Calculated properties

According to PBEsol, Ba3 O9 Sc2 W1 (P-3m1) has a conventional cell volume of 206.0 Å³ and a number of atoms in the cell of 15.
According to r2SCAN+U, Ba1 Co2 O4 (Ama2) has a cell volume V (Z = 4) of 437.6 Å³.
According to r2SCAN, Mo2 Si2 Zn1 (P4/mbm) has a cell volume (10 atoms) of 139.4 Å³.
According to r2SCAN+rVV10, C₁₂H₈Ag₂N₈O₆ (C2/c) has a cell volume of 1475 Å³, a number of formula units Z of 4 and a volume per atom of 10.24 Å³.